DFT results

formula, case, theory, ω at 50% κph accumulation (100 nm grains) [cm⁻¹], ω at 90% κph accumulation (100 nm grains) [cm⁻¹]
high-pressure orthorhombic iron tetraphosphide, evaluated at temperature T = 300 K, r²SCAN, 171, 276